We ran r2SCAN on Cs2U3PuO12 in R-3m and found that its electron band mass is 20.00 mₑ.
We ran r2SCAN on SrZrTeO6 in P312 and found that its electron band mass is 0.61 mₑ.
When MgZnBiSbN4 in Pc is calculated with PBEsol, the electron band mass is 0.67 mₑ.
When MgTiF6 in Fm-3m is calculated with r2SCAN (remark: doubtful), the electron band mass is 6.21 mₑ.